We ran HSE06 hybrid DFT on Ca$_3$YAlGeTe$_2$O$_{14}$ (C2/m, no. 12) and found that its volume is 11.6 Å³ per atom. When Cr2TeO6 (P42/mnm) is calculated with HSE06 hybrid DFT, the electronic permittivity is 4.58, the refractive index is 2.14, the birefringence is 0.162, the reflectance below the gap is 0.132 and the electronic polarisability is 12.2 Å³ per formula unit. We ran r2SCAN meta-GGA on apatite-type Ba$_5$(PO$_4$)$_3$Cl and found that its electron Frohlich coupling is 3.78, its electron polaron binding is 163 meV and its mean longitudinal polar phonon is 41 meV. We ran MS0 on ScAlN2 (P3m1) and found that its volume is 12.5 Å³ per atom. When the (10-10) surface of YNi6Si4 (P-6m2) (ending in 2 Ni over Si and, on the other side, ending in Y over Ni) is calculated with r2SCAN meta-GGA, the mean surface energy is 2.10 J/m² and the mean tensile surface stress averaged over directions is 0.2 N/m. We ran r2SCAN+rVV10 shifted to the HSE06 gap on 1T-TiS$_2$ (P-3m1, no. 164) and found that its theoretical onset above band gap is 0.54 eV, its onset of direct absorption at 10 per μm is 1.25 eV, its direct absorption at 589 nm is 33 per μm and its efficiency of an ideal solar cell 0.5 μm thick by direct absorption is 13.0 %. When MgTiW(PO$_4$)$_3$ (Cc, no. 9) is calculated with r2SCAN+U shifted to the HSE06 gap, the refractive index at 589 nm (nearly perpendicular to the ab plane) is 1.78, the refractive index at 589 nm (along b) is 1.80 and the refractive index at 589 nm (at 9° from a) is 1.88. We ran r2SCAN meta-GGA on Ca$_5$LaAg$_4$Ga$_2$ (P4/mmm, no. 123) (middle pair) and found that its shortest distance between the two La atoms is 5.190 Å. We ran r2SCAN+rVV10 on CsVO2Cl2 (Pnma) and found that its volume is 24.0 Å³ per atom. When SrAu$_2$GaSn (I-4m2, no. 119) is calculated with vdW-DF2 (remark: doubtful: it relaxed to a cell whose proportions differ from the given one's by over 8%), the volume is 27.3 Å³ per atom. We ran r2SCAN meta-GGA on Y$_6$RhS$_5$ (C2/m, no. 12) and found that its bulk modulus is 85 GPa. When C$_{12}$H$_8$N$_6$O$_2$S (C2/c, no. 15) is calculated with r2SCAN+rVV10, the electrons per atom (filled shells, N 2p) is 3.1, the band centre from the valence band top (filled shells, N 2p) is -4.55 eV, the electrons per atom (filled shells, S 3p) is 1.4 and the band centre from the valence band top (filled shells, S 3p) is -8.13 eV. We ran r2SCAN meta-GGA on Ba$_2$Sr$_2$Au$_3$ (I2$_1$3, no. 199) and found that its bulk modulus is 28 GPa. When KRuCl$_6$ (R-3, no. 148) is calculated with r2SCAN+rVV10, the energy above hull is 1 meV/atom, the cohesive energy is 3.08 eV/atom and the density is 2.98 g/cm³. We ran r2SCAN meta-GGA on Ni5AlSi2 (Pbam) and found that its volume is 10.8 Å³ per atom. We ran HSE06 hybrid DFT on Na$_2$OsBr$_6$ (P2$_1$/c, no. 14) and found that its theoretical least direct gap is 1.54 eV. When BiCrSe3 (P21/m) is calculated with r2SCAN+rVV10, the net moment is 0.60 μB per atom. We ran r2SCAN meta-GGA on a scandium-for-hafnium substitution ($\mathrm{Sc_{Hf}}$) in YHfGe (P4/nmm, no. 129) (1 in 8) and found that its lattice constant a is 4.178 Å, its lattice constant c is 7.851 Å, its mean distance from the doped site to its 8 nearest neighbours is 2.941 Å and its change in volume per atom is 0.090 %. We ran r2SCAN+rVV10 on cubic NiAl(110)/cubic V$_3$Ge(110) and found that its work of separation is 4.30 J/m², its shortest distance across is 2.47 Å and its contact potential is 0.920 eV. We ran r2SCAN+U on Sr$_2$Pb$_2$GdCu$_3$O$_8$ (P4/mmm, no. 123) and found that its sizes of spin moments (with spin-orbit coupling, Gd) is 6.86 μB. We ran r2SCAN+rVV10 on TlTbS$_2$ (R-3m, no. 166) and found that its volume is 25.9 Å³ per atom. When holes in InGa3N4 (Cm) is calculated with HSE06 + spin-orbit coupling, the highest power factor over relaxation time (300 K) is 11 ×10¹⁰ W/(m K² s), the highest power factor over relaxation time (600 K) is 34 ×10¹⁰ W/(m K² s) and the highest power factor over relaxation time (900 K) is 58 ×10¹⁰ W/(m K² s). When Li$_4$MnFe$_3$O$_8$ (C2/m, no. 12) is calculated with r2SCAN+U shifted to the HSE06 gap, the theoretical onset above band gap is 0.10 eV, the onset of direct absorption at 10 per μm is 2.82 eV, the direct absorption at 589 nm is 0.00 per μm and the efficiency of an ideal solar cell 0.5 μm thick by direct absorption is 15.0 %. When an isolated As impurity in CoNiSi$_4$ (P4/mmm, no. 123) is calculated with r2SCAN meta-GGA (remark: it replaces Si), the heat of solution at saturation is 0.92 eV and the change of volume is 3.8 Å³ per solute atom.